First-principles data

Calculations on MoAl [Fd-3m] with vdW-DF2 yield a lowest optical phonon at the zone centre (negative if imaginary) of 168.6 cm⁻¹.
With optB88-vdW, we obtain for Tl3AsSe3 [R3m] a lattice constant a of 10.056 Å and a lattice constant c of 7.182 Å. Measurements on it find a = 9.8, c = 7.08 Å.
With r2SCAN+rVV10 with HSE06 band edges, we obtain for R-3c Cr2O3(0001) on P42/nmc HfO2(001) a valence offset (film less substrate) of 2.39 eV and a conduction offset (film less substrate) of 0.63 eV.
Calculations on Ni(H2PO4)2·2H2O [P21/c] with r2SCAN+U+rVV10 yield a gap slope with pressure of 33.0 meV/GPa, a calculated gap slope with log volume of -1.68 eV, a calculated least direct gap slope with log volume of -1.69 eV, a log moment slope with log volume of -0.02 and a hydrostatic bulk modulus of 51.1 GPa.
With HSE06, we obtain for KScGe2O6 [C2/c] a net moment of 0.00 μB per atom.
With r2SCAN, we obtain for Ta12MoO33 [C2] an electronic permittivity of 4.54, an ionic permittivity of 26.2, a refractive index of 2.13, a birefringence of 0.046, a reflectance below the gap of 0.130 and an electronic polarisability of 82.0 Å³ per formula unit.
With r2SCAN with HSE06 band edges, we obtain for a Zn-site vacancy in AgZn2AlSe4 [I-42m] (at the allowed chemical potentials that minimize its formation energy) (remark: further charges may be stable) a formation energy with Fermi level in mid gap of 0.88 eV.
Calculations on amorphous Ni76P24 with r2SCAN (remark: a learned potential made the glass; this method failed its lab check) yield a vibrational thermal conductivity at 300 K of 0.87 W/(m K).
Calculations on Sr2AlNbO6 (strontium aluminum niobate) [Fm-3m] with PBEsol yield an energy of formation of -3.12 eV per atom.
With r2SCAN+rVV10, we obtain for a BaV2S5(001) slab [Pmmn] a surface ionization energy of 4.91 eV.
With r2SCAN+rVV10, we obtain for K2MgZr2Se6 [C2/m] (at 300 kelvin) a lattice thermal conductivity (a) of 2.1 W/(m K), a lattice thermal conductivity (b) of 1.7 W/(m K) and a lattice thermal conductivity (c) of 1.1 W/(m K).
With r2SCAN+rVV10, we obtain for a PbYb2S4(102) slab [Pnma] (outermost layer Pb2S, subsurface S) an outer atoms move out from slab middle (S) of 0.10 Å.
Calculations on the Nb3Sb/AlGaN2 (0001) contact with r2SCAN yield an interface energy of 0.89 J/m².
Calculations on SrIrPdAl2 [P4/nmm] with r2SCAN yield a shear modulus of 26.1 GPa, a Young's modulus of 72.4 GPa, a Poisson ratio of 0.38, a density of 7.54 g/cm³, a hydrostatic bulk modulus of 104 GPa and a universal anisotropy index of 1.1.
Calculations on TlAlF4 [I4/mcm] with r2SCAN yield a mean Bader charge (Tl) of 0.90 e, a mean Bader charge (Al) of 2.65 e and a mean Bader charge (F) of -0.89 e.
Calculations on Pb5Si3 [Cm] (on the lattice of Sn5Si3) with WC yield a density of states within about 0.2 eV of the Fermi level of 0.128 states/eV per atom.
With r2SCAN, we obtain for NbMoPd6 [Pmm2] an elastic constant (C44) of 80.6 GPa, an elastic constant (C55) of 66.8 GPa and an elastic constant (C66) of 43.6 GPa.
With r2SCAN, we obtain for Ca3BCNCl2 [Pnma] an electron Frohlich coupling of 2.13, an electron polaron binding of 106 meV, an electron polaron mass of 1.0 m_e, a hole Frohlich coupling of 4.06 and a hole polaron binding of 205 meV.
Calculations on VMoSb4 [Cm] with PBEsol+DMFT yield a largest lasting moment of a d shell in the paramagnet of 0.473 μB, a largest instantaneous moment of a d shell of 1.991 μB and a mass enhancement of the quasiparticles of 1.341.
With r2SCAN+rVV10, we obtain for hexagonal Co (0001) on top of monoclinic V2O5 (001) a shortest distance across of 1.87 Å and an interface dipole of -2.06 eV.
Calculations on Rh3Cu [C2/m] with r2SCAN yield a reflectance (450 nm) of 73 %, a reflectance (550 nm) of 79 %, a reflectance (633 nm) of 80 % and a reflectance (650 nm) of 80 %.
Calculations on Mg2NiAg [P4/mmm] with HSE06 (remark: doubtful: it includes the strain energy of another functional's geometry) yield an energy of formation of -0.18 eV per atom.
Calculations on a Sb-site vacancy in Ti2Rh2SbAs [Pm] (site multiplicity 1, Wyckoff letter b, coordinates 0.37, 0.5, 0.62) with r2SCAN with HSE06 band edges (remark: further charges may be stable) yield a zero phonon line (hole capture at charge -1) of 0.86 eV, a relaxation energy (hole capture at charge -1) of 0.10 eV, an emission peak if radiative (hole capture at charge -1) of 0.76 eV and an emission width at 300 K (hole capture at charge -1) of 0.17 eV.
Calculations on ThMn2Ge2 [I4/mmm] with r2SCAN yield an elastic constant (C11) of 182 GPa, an elastic constant (C12) of 70.8 GPa, an elastic constant (C13) of 57.7 GPa, an elastic constant (C33) of 149 GPa, an elastic constant (C44) of 67.6 GPa and an elastic constant (C66) of 78.9 GPa.